Simulation summary

r2SCAN+rVV10 run on K2TlRuBr6 (space group P-1) finished: m* of holes at 16° from the c-axis = 1.9 m0, hole effective mass at 13° from the normal to the ac plane = 3.9 m0, hole eff. mass (14° from a) = 6.4 m0
r2SCAN with HSE06 band edges run on Ba2SrWO6 (space group C2/m), F on O's site, site 4i at 0.28 0 0.21 (remark: further charges may be stable) finished: 300 K emission peak width (FWHM) for capture of a VBM hole by the 0 charge state = 0.68 eV